DFT results

| Crystal | Space group | System | Functional | Calculated band gap [eV] |
|---|---|---|---|---|
| cubic CuNi4Se8 | No. 216 | - | DFT-r2SCAN | 0.00 |
| (110)-oriented tetragonal IrW surface | No. 123 | 11.7 Å film | DFT-HSE06 | 0.00 |